Computed values

Formula, Symmetry, Theory, Quasiparticle weight at the valence band maximum, Quasiparticle weight at the conduction band minimum
CuAuSe4, P21/m, GW (G0W0@HSE06), 0.75, 0.77
LaCuW2O8, "P-1, no. 2", GW (G0W0@r²SCAN), 0.63, 0.76